{"formula": "Mn2OF3", "sg": "#63", "xc": "r²SCAN+U", "average net Bader charge per Mn atom [e]": 1.79, "average net Bader charge per O atom [e]": -1.17, "average net Bader charge per F atom [e]": -0.80}
{"formula": "Zr3ZnAl intermetallic", "sg": "#63", "xc": "DFT-r2SCAN", "average net Bader charge per Zn atom [e]": -0.97, "average net Bader charge per Al atom [e]": -1.16}
{"formula": "RbLiIn2I8 (rubidium lithium indium iodide)", "sg": "#147", "xc": "r²SCAN+rVV10", "average net Bader charge per Rb atom [e]": 0.89, "average net Bader charge per Li atom [e]": 0.91, "average net Bader charge per In atom [e]": 1.14, "average net Bader charge per I atom [e]": -0.51}
{"formula": "Y3Bi2As (yttrium bismuth arsenide)", "sg": "#139", "xc": "r²SCAN+rVV10", "average net Bader charge per Y atom [e]": 1.74, "average net Bader charge per Bi atom [e]": -1.67, "average net Bader charge per As atom [e]": -1.89}